## film of Au(110) on Al2TiO5(011), lattice match 2
r2SCAN+rVV10 with HSE06 band edges results
remark: this method failed a lab check: a barrier's change between two metals on one substrate
electron barrier: 1.33 eV
hole barrier: 3.39 eV

## Si(111)–CaSi interface
r2SCAN with HSE06 band edges results
electron barrier: 0.678 eV
hole barrier: 0.441 eV

## film of Zr2InN(0001) on LuTaO4(010)
r2SCAN+rVV10 with HSE06 band edges results
remark: this method failed a lab check: a barrier's change between two metals on one substrate
electron barrier: 1.07 eV
hole barrier: 4.64 eV

## 6H-SiC(0001)–Sc5Sn3 interface
r2SCAN with HSE06 band edges results
remark: this method failed its lab check
electron barrier: 0.93 eV
hole barrier: 1.98 eV

## YOF(0001) covered by Zr(0001)
r2SCAN+rVV10 with HSE06 band edges results
electron barrier: 1.85 eV

## Hf3Si2 on GaSb(110)
r2SCAN with HSE06 band edges results
remark: this method failed a lab check: a barrier's change between two contacts on one III–V crystal; this method failed a lab check: a barrier's change between two nitrides or other such compounds on Si or Ge
electron barrier: 0.36 eV
hole barrier: 0.18 eV

## film of Hf2S(10-12) on CuAlSe2(110)
r2SCAN+rVV10 with HSE06 band edges results
remark: this method failed a lab check: a barrier's change between two metals on one substrate
electron barrier: 0.75 eV
hole barrier: 1.56 eV

## amorphous Ta0.9La0.1O2.4 on 4H-SiC
r2SCAN with hybrid band edges results
remark: a learned potential made the glass; this method failed a lab check: barrier for electrons
electron barrier: 0.404 eV